DFT results

Crystal  Symmetry  Method  Result
ordered KHg₀.₅Cd₀.₅Br₃  R3  r2SCAN+rVV10  me* (DOS) 0.37 m_e; Nc at 300 K 5.7e+18 cm^-3; energy distance from the lowest conduction band to the next 3.88 eV; hole effective mass 0.96 m_e; hole DOS effective mass 4.7 m_e; effective density of states for holes at T = 300 K 2.6e+20 cm^-3
ordered Mg₀.₅Zn₀.₅Se  Pnma  r2SCAN+rVV10  me* (DOS) 0.22 m_e; Nc at 300 K 2.6e+18 cm^-3; energy distance from the lowest conduction band to the next 0.56 eV; hole effective mass 0.85 m_e; hole DOS effective mass 1.6 m_e; effective density of states for holes at T = 300 K 5.1e+19 cm^-3
K₃AmO₄  P2/c  r²SCAN  me* (DOS) 5.5 m_e; Nc at 300 K 3.2e+20 cm^-3; splitting between the lowest CB and the next like-spin CB 0.53 eV; energy separation to the opposite-spin conduction band minimum 2.22 eV; hole effective mass 6.8 m_e; hole DOS effective mass 5.5 m_e
diopside (CaMgSi₂O₆)  -  r²SCAN  me* (DOS) 0.46 m_e; Nc at 300 K 7.8e+18 cm^-3; energy distance from the lowest conduction band to the next 1.63 eV; hole effective mass 3.7 m_e; hole DOS effective mass 5.8 m_e; effective density of states for holes at T = 300 K 3.5e+20 cm^-3
Zn₂NiIrO₆  P2₁/c  r2SCAN+U  me* (DOS) 4.5 m_e; Nc at 300 K 2.4e+20 cm^-3; splitting between the lowest CB and the next like-spin CB 0.03 eV; hole effective mass 4.2 m_e; hole DOS effective mass 8.6 m_e; effective density of states for holes at T = 300 K 6.4e+20 cm^-3
LiTlMnBr₆  P312  r2SCAN+U+rVV10  me* (DOS) 0.25 m_e; Nc at 300 K 3.2e+18 cm^-3; splitting between the lowest CB and the next like-spin CB 0.57 eV; hole effective mass 1.2 m_e; hole DOS effective mass 2.8 m_e; effective density of states for holes at T = 300 K 1.2e+20 cm^-3
Tl2BaRuF8  P2/m  r²SCAN  me* (DOS) 14 m_e; Nc at 300 K 1.3e+21 cm^-3; splitting between the lowest CB and the next like-spin CB 0.00 eV; hole effective mass 12 m_e; hole DOS effective mass 13 m_e; effective density of states for holes at T = 300 K 1.2e+21 cm^-3
Sn2H3CPO3Cl2  P-1  r2SCAN+rVV10  me* (DOS) 2.4 m_e; Nc at 300 K 9.4e+19 cm^-3; energy distance from the lowest conduction band to the next 0.28 eV; hole effective mass 2.2 m_e; hole DOS effective mass 2.4 m_e; effective density of states for holes at T = 300 K 9.3e+19 cm^-3
NpBr₂Cl₃  Imm2  r2SCAN+rVV10  me* (DOS) 8.3 m_e; Nc at 300 K 6e+20 cm^-3; splitting between the lowest CB and the next like-spin CB 0.16 eV; hole effective mass 11 m_e; hole DOS effective mass 13 m_e; effective density of states for holes at T = 300 K 1.2e+21 cm^-3
CuS2O7  P-1  r²SCAN  me* (DOS) 21 m_e; Nc at 300 K 2.4e+21 cm^-3; splitting between the lowest CB and the next like-spin CB 0.03 eV; hole effective mass 29 m_e; hole DOS effective mass 12 m_e; effective density of states for holes at T = 300 K 1.1e+21 cm^-3
Ba₄RhAsI₂  P2/m  r2SCAN+rVV10  me* (DOS) 1.3 m_e; Nc at 300 K 3.9e+19 cm^-3; energy distance from the lowest conduction band to the next 0.58 eV; hole effective mass 2.8 m_e; hole DOS effective mass 3.4 m_e; effective density of states for holes at T = 300 K 1.6e+20 cm^-3
K4CdBr6  R-3c  r2SCAN+rVV10  me* (DOS) 0.45 m_e; Nc at 300 K 7.5e+18 cm^-3; energy distance from the lowest conduction band to the next 0.65 eV; hole effective mass 4.5 m_e; hole DOS effective mass 8.5 m_e; effective density of states for holes at T = 300 K 6.2e+20 cm^-3
ZnInGaTe2S2  P1  r2SCAN+rVV10  me* (DOS) 0.20 m_e; Nc at 300 K 2.2e+18 cm^-3; energy distance from the lowest conduction band to the next 1.03 eV; hole effective mass 0.80 m_e; hole DOS effective mass 2.3 m_e; effective density of states for holes at T = 300 K 8.7e+19 cm^-3
Rb2SeS  Cmcm  r2SCAN+rVV10  me* (DOS) 0.71 m_e; Nc at 300 K 1.5e+19 cm^-3; energy distance from the lowest conduction band to the next 0.11 eV; hole effective mass 1.2 m_e; hole DOS effective mass 1.7 m_e; effective density of states for holes at T = 300 K 5.4e+19 cm^-3
KNaNbOF5  P4/nmm  r²SCAN  me* (DOS) 16 m_e; Nc at 300 K 1.6e+21 cm^-3; energy distance from the lowest conduction band to the next 0.00 eV; hole effective mass 13 m_e; hole DOS effective mass 29 m_e; effective density of states for holes at T = 300 K 3.9e+21 cm^-3
Co₇(TeO₃)₄Br₆  C2/c  r2SCAN+U  me* (DOS) 12 m_e; Nc at 300 K 1e+21 cm^-3; splitting between the lowest CB and the next like-spin CB 0.00 eV; energy separation to the opposite-spin conduction band minimum 0.31 eV; hole effective mass 6.0 m_e; hole DOS effective mass 6.6 m_e
KAgAlF₆  C2  r²SCAN  me* (DOS) 7.6 m_e; Nc at 300 K 5.3e+20 cm^-3; energy separation to the opposite-spin conduction band minimum 4.38 eV; hole effective mass 9.3 m_e; hole DOS effective mass 6.3 m_e; effective density of states for holes at T = 300 K 3.9e+20 cm^-3
Cs₃VO₃Se  P2₁/m  r2SCAN+rVV10  me* (DOS) 5.7 m_e; Nc at 300 K 3.5e+20 cm^-3; energy distance from the lowest conduction band to the next 0.00 eV; hole effective mass 8.5 m_e; hole DOS effective mass 7.3 m_e; effective density of states for holes at T = 300 K 4.9e+20 cm^-3
CsLiZrS₃  Cmcm  r²SCAN  me* (DOS) 1.7 m_e; Nc at 300 K 5.7e+19 cm^-3; energy distance from the lowest conduction band to the next 0.90 eV; hole effective mass 0.66 m_e; hole DOS effective mass 1.2 m_e; effective density of states for holes at T = 300 K 3.2e+19 cm^-3
RaCoO₂Cl  Cmcm  r2SCAN+U  me* (DOS) 4.7 m_e; Nc at 300 K 2.6e+20 cm^-3; splitting between the lowest CB and the next like-spin CB 0.44 eV; hole effective mass 6.1 m_e; hole DOS effective mass 10 m_e; effective density of states for holes at T = 300 K 8.1e+20 cm^-3
V₂O₄(OH)  C2/m  r2SCAN+U  me* (DOS) 1.7 m_e; Nc at 300 K 5.8e+19 cm^-3; splitting between the lowest CB and the next like-spin CB 0.19 eV; energy separation to the opposite-spin conduction band minimum 0.84 eV; hole effective mass 2.7 m_e; hole DOS effective mass 2.1 m_e
Y₅Ir₂O₁₂  C2/m  r²SCAN  me* (DOS) 14 m_e; Nc at 300 K 1.3e+21 cm^-3; splitting between the lowest CB and the next like-spin CB 0.02 eV; hole effective mass 5.9 m_e; hole DOS effective mass 9.3 m_e; effective density of states for holes at T = 300 K 7.1e+20 cm^-3
C₂₂H₃₂CoN₂O₁₀  P1  r2SCAN+rVV10  me* (DOS) 14 m_e; Nc at 300 K 1.3e+21 cm^-3; splitting between the lowest CB and the next like-spin CB 1.23 eV; energy separation to the opposite-spin conduction band minimum 1.58 eV; hole DOS effective mass 13 m_e; effective density of states for holes at T = 300 K 1.2e+21 cm^-3
K₂AgP  Cmcm  r2SCAN+rVV10  me* (DOS) 0.50 m_e; Nc at 300 K 8.8e+18 cm^-3; energy distance from the lowest conduction band to the next 0.40 eV; hole effective mass 3.1 m_e; hole DOS effective mass 3.1 m_e; effective density of states for holes at T = 300 K 1.4e+20 cm^-3